{"compound": "NiC", "space_group": "P-3m1", "method": "r2SCAN+rVV10", "remark": "the magnetic order is undecided", "max. atomic moment [μB]": 0.86, "μ_0M_s [T]": 0.46, "magnitude of the spin polarization at the Fermi level [%]": 72, "ferromagnetic stabilization energy relative to the lowest competing magnetic order [meV per magnetic atom]": 0.0}
{"compound": "Ag4Sc", "space_group": "I4/mmm", "method": "r2SCAN", "maximum ρλ over the transport axes [×10⁻¹⁶ Ω m²]": 16.1}
{"compound": "LuBa2AsO6", "space_group": "Fm-3m", "method": "PBEsol", "conduction-band effective mass [mₑ]": 0.37}
{"compound": "La8GaSb5", "space_group": "I-4", "method": "r2SCAN+rVV10", "bulk modulus B0 [GPa]": 56}
{"compound": "BeMgGe2As4", "space_group": "I-4", "system": "on the lattice of MgBeSi2As4", "method": "SCAN0", "computed energy band gap [eV]": 2.15}
{"compound": "NiCoY3", "space_group": "C2/m", "method": "r2SCAN", "bulk modulus B0 [GPa]": 56}
{"compound": "Pd9Fe2Hf", "space_group": "P-3m1", "method": "HISS", "remark": "not the ground state", "computed energy band gap [eV]": 0.00}
{"compound": "ZrCu2BaS4", "space_group": "I222", "method": "r2SCAN", "remark": "signs depend on the cell's orientation", "piezoelectric modulus e14 [C m⁻²]": 0.30, "piezoelectric modulus e25 [C m⁻²]": -0.40, "piezoelectric modulus e36 [C m⁻²]": -0.11}